Calculated properties

## Ag₂BaTeSe₄ (space group #23)
r2SCAN+rVV10 results
heat of formation: -0.57 eV atom⁻¹

## monoclinic MoY₂O₆, conduction-band electrons
r2SCAN + spin-orbit coupling results
remark: The electrons are so heavy that they may hop rather than move in bands, which the calculation assumes
Seebeck coefficient S at T = 600 K and doping concentration 1e+18 cm⁻³: -809 μV/K
Seebeck coefficient S at T = 600 K and doping concentration 1e+19 cm⁻³: -610 μV/K
Seebeck coefficient S at T = 600 K and doping concentration 1e+20 cm⁻³: -412 μV/K
Seebeck coefficient S at T = 600 K and doping concentration 1e+21 cm⁻³: -211 μV/K

## Ba3Dy4O9 (space group R32)
r2SCAN results
remark: 4f levels left out
energy above the convex hull: 21 meV/atom
crystallographic density Dx: 7.35 g/cm^3

## C₁₅H₁₄BrNO₃ (space group #2)
r2SCAN+rVV10 results
mean atomic volume: 9.4 Å3/atom

## triclinic dimagnesium diborate, Cl dopant on an O site (Cl_{O}), lattice site 2i, frac. coords [0.27, 0.72, 0.51]
DD-RSH-CAM results
(+/-) level relative to the valence band maximum: 6.58 eV
(+/-) level's depth below the conduction band minimum: 3.13 eV

## PbLaPaO2 (space group I4mm)
r2SCAN results
EFG Vzz (O): -0.66 ×10²¹ V/m²
electric field gradient asymmetry η at the oxygen nucleus: 0.65
O NQCC (absolute value): 0.411 MHz
highest nuclear quadrupole resonance frequency of oxygen: 0.115 MHz

## zincblende SiGe, complex of an As dopant on a Si site and an As dopant on a Si site (As_{Si}–As_{Si}), ordered mixed crystal
r2SCAN results
remark: As_Si–As_Si(+2) can rearrange into a lower defect; As_Si–As_Si can rearrange into a lower defect
binding energy of the complex (energy cost of separating the pair) for As_{Si}• + As_{Si}• ⇌ (As_{Si}-As_{Si})••: -0.27 eV

## Li2ZnF4 (space group C2/m)
r2SCAN shifted to the HSE06 gap results
threshold energy for direct absorption of 1 per micrometer: 8.33 eV
calculated absorption onset relative to the band gap: 0.70 eV
threshold energy for direct absorption of 10 per micrometer: 9.19 eV
α at 589 nm (direct transitions only): 0.00 per μm
ideal solar cell efficiency for a 0.5 μm thick absorber with direct absorption only: 0.0 %

## GeIrS₄ (space group #12)
r2SCAN+rVV10 results
ρλ product along the least favorable axis: 45.9 ×10⁻¹⁶ Ω m²

## SmIrSb (space group Pnma)
r2SCAN results
44 component of the elastic stiffness tensor in Voigt notation: 68.8 GPa
55 component of the elastic stiffness tensor in Voigt notation: 57.6 GPa
66 component of the elastic stiffness tensor in Voigt notation: 46.2 GPa

## CrTl₂KBr₆ (space group #148)
r2SCAN+U+rVV10 results
calculated band gap Eg: 1.81 eV

## LiO₂ (lithium superoxide) (space group #194)
r2SCAN, harmonic results
highest phonon frequency calculated with r2SCAN: 1283 cm⁻¹
lowest r2SCAN phonon frequency at zone-boundary points q = G/2 (negative if imaginary): 41 cm⁻¹
high-to-low edge ratio of the lowest-lying vibrational band gap at the r2SCAN level (1 if no gap opens): 2.23
CV per unit volume at 298 K (r²SCAN, harmonic): 3.55 MJ/(m³·K)